DFT results

According to r2SCAN with HSE06's shift, amorphous Ta2O5-TiO2-SiO2-Nb2O5 (30.5 mol% SiO2, 23.8 mol% Ta2O5 and 8.6 mol% Nb2O5, balance TiO2) (remark: a learned potential made the glass) has a theoretical Tauc gap of 4.511 eV and a refractive index at 633 nm of 2.015.

At the the study of a defect (r2SCAN+rVV10, against HSE06's band edges) level, interstitial Cl in beta-As2Te3 [R-3m] shows a defect's formation energy in mid-gap, under the growth that favours it of 1.33 eV and an interstitial's formation energy in mid-gap, from its element of 0.11 eV.

At the r2SCAN meta-GGA level, RuZn3 [Pm-3m] shows a permittivity at 633 nm (ε1) of 3.4 and a permittivity at 633 nm (ε2) of 8.1.

At the r2SCAN meta-GGA level, YAu4Sb [F-43m] shows an absorption of a small sphere in water (400 to 700 nm) of 12 μm²/μm³ and an absorption of a small sphere in water (700 to 1350 nm) of 3.5 μm²/μm³.

According to r2SCAN+rVV10 with HSE06 band edges, antisite tellurium on the selenium sublattice (Te_Se) in Ag2Al2Te3Se [C2] (in the growth that favours it most) has a formation energy with Fermi level at valence band top (charge 0) of -0.05 eV.

At the r2SCAN+U level, NiCoMnF6 [P42nm] shows a net magnetic moment of 0.0 μB per atom.

At the r2SCAN+rVV10 with HSE06 band edges level, C2/m MgV2O6(001) on P-3m1 HfSe2(0001) shows a valence offset (film less substrate) of -1.81 eV and a conduction offset (film less substrate) of 1.17 eV.

According to r2SCAN meta-GGA, the neutral molybdenum vacancy (V_Mo) in Y2MoO6 [I41/acd] (Mo-rich) has a unrelaxed formation energy of 17.16 eV and a change of net moment of 2 μB.

According to r2SCAN+D4, 3R-Ta2CS2 has an exfoliation energy of 18.91 meV/Å².

At the r2SCAN meta-GGA level, Ti5FeRh4 [P4/mmm] shows a resistivity times mean free path along worst axis of 14.0 ×10⁻¹⁶ Ω m² and a spin polarisation of current of 32 %.

According to r2SCAN meta-GGA, La3Ag4Ga4 [Immm] has an elastic constant (C44) of 33.4 GPa, an elastic constant (C55) of 29.3 GPa and an elastic constant (C66) of 27.7 GPa.

According to r2SCAN+rVV10 with HSE06 band edges, I41/amd Mo2N(001) on P-3m1 PtS2(0001) (remark: this method failed a lab check: a barrier's change between two metals on one substrate) has an electron barrier of 0.55 eV and a hole barrier of 0.65 eV.